Compound, Symmetry, Functional, Magnetic moment [μB/formula unit]
tetragonal SnBe2SiP4, I-4, hybrid DFT (HSE06), 0.00
Rb2KZn2F7, I4/mmm, r2SCAN+rVV10, 0.00